Calculated properties

## YNi2Ge (space group P6_3/mmc, #194)
r2SCAN results
unit cell volume (Z = 2): 129.8 Å³

## Y2Ti2Rh3 (space group R-3m, #166)
r2SCAN results
unit cell volume (hexagonal axes): 422.6 Å³
number of atoms in the cell: 21